First-principles data

AlGeSe3 in P-31m, no. 162, T = 300 K; r2SCAN+rVV10; ω at 50% κ_ph accumulation 46 cm^-1; ω at 90% κ_ph accumulation 87 cm^-1
Ba3Fe2TiO9 in P63mc, no. 186, T = 600 K; r2SCAN+U; ω at 50% κ_ph accumulation 59 cm^-1; ω at 90% κ_ph accumulation 250 cm^-1
ordered W0.5Mo0.5Se2 in P-6m2, no. 187, T = 300 K; r2SCAN+rVV10; ω at 50% κ_ph accumulation 66 cm^-1; ω at 90% κ_ph accumulation 115 cm^-1
Co5AlO8 in R-3m, no. 166, T = 300 K; r2SCAN+U; ω at 50% κ_ph accumulation 100 cm^-1; ω at 90% κ_ph accumulation 260 cm^-1
GeSbS in Pnna, at 300 K; r2SCAN+rVV10; ω at 50% κ_ph accumulation 23 cm^-1; ω at 90% κ_ph accumulation 69 cm^-1
Y3MnGaS7 in P63, no. 173, T = 600 K; DFT (r2SCAN); ω at 50% κ_ph accumulation 42 cm^-1; ω at 90% κ_ph accumulation 101 cm^-1
Y7ScO12 in C2/c, no. 15, T = 600 K; DFT (r2SCAN); ω at 50% κ_ph accumulation 68 cm^-1; ω at 90% κ_ph accumulation 141 cm^-1
Be2TeSe in I-42d, at 600 K; DFT (r2SCAN); ω at 50% κ_ph accumulation 69 cm^-1; ω at 90% κ_ph accumulation 145 cm^-1
CrSnVO6 in P42nm, no. 102, T = 600 K; r2SCAN+U; ω at 50% κ_ph accumulation 78 cm^-1; ω at 90% κ_ph accumulation 273 cm^-1
SnTe2Se6 in C2/m, no. 12, T = 300 K; r2SCAN+rVV10; ω at 50% κ_ph accumulation 32 cm^-1; ω at 90% κ_ph accumulation 82 cm^-1
CsAuSe3 in C2/c, no. 15, T = 300 K; r2SCAN+rVV10; ω at 50% κ_ph accumulation 22 cm^-1; ω at 90% κ_ph accumulation 70 cm^-1
K2NiF4-type Ba2SnO4, T = 300 K; DFT (r2SCAN); ω at 50% κ_ph accumulation 55 cm^-1; ω at 90% κ_ph accumulation 262 cm^-1